DFT results

Task: estimate the r2SCAN result for triclinic V<sub>6</sub>CN (P1).
Answer: energy of formation -0.57 eV per atom